Simulation summary

Q: What does DFT (r2SCAN) give for interstitial Br in CaAu3Ga3 (P21/m)?
A: The change of the cell's net moment with one Br atom added is 0.00 μB.